Simulation summary

[DFT-r2SCAN] rhombohedral V5Li3O8 in #166: bulk elastic modulus = 156 GPa